| Compound | Symmetry | Theory | Remark | Result |
|---|---|---|---|---|
| Au4Al intermetallic | Cmmm, No. 65 | DFT (PBEsol) | - | unit cell volume (10 atoms) 176.7 Å³ |
| titanium vanadium ruthenium nitride TiVRu2N2 | Imm2, No. 44 | hybrid DFT (HSE06) | - | volume of the conventional unit cell 132.2 Å³; number of atoms in the cell 12; volume per atom 11.01 Å³ |
| SnGeSi14 | P-4m2, No. 115 | DFT (LDA) | - | cell volume 326.2 Å³; number of formula units Z 1 |
| RaSrHg intermetallic | I4mm, No. 107 | DFT (r2SCAN) | - | volume of the conventional unit cell 264.2 Å³; number of formula units Z 2 |
| molybdenum tungsten sulfide MoW2S8 | P-3m1, No. 164 | r2SCAN+D3(BJ) | doubtful: it relaxed to a cell whose proportions differ from the given one's by over 8% | unit-cell volume 255.3 Å³; number of formula units Z 1 |
| InAl3Ga2PAs5 | Cm, No. 8 | DFT (PBEsol) | - | unit cell volume (24 atoms) 557.4 Å³ |
| vanadium rhenium oxide VReO6 | P1, No. 1 | r2SCANh | - | unit cell volume (Z = 1) 104.2 Å³ |
| lutetium manganese arsenide Lu6MnAs2 | P-62m, No. 189 | DFT (r2SCAN) | - | unit cell volume (Z = 1) 210.2 Å³ |
| thallium copper oxide Tl3Cu5O4 | P2_1/c, No. 14 | r2SCAN+U | - | unit cell volume (48 atoms) 869.8 Å³; volume per atom 18.12 Å³ |
| Nb3WIr2Pt6 | Amm2 | DFT (r2SCAN) | - | conventional cell volume (Z = 2) 371.3 Å³; volume per atom 15.47 Å³ |
| Cs2Rb3KTa2O8 | R3, No. 146 | PBE0 | - | unit cell volume (hexagonal axes, 144 atoms) 3499 Å³; volume per atom 24.30 Å³ |
| sodium auride | Pm-3m, No. 221 | DFT (PBE) | - | unit cell volume (Z = 1) 43.54 Å³ |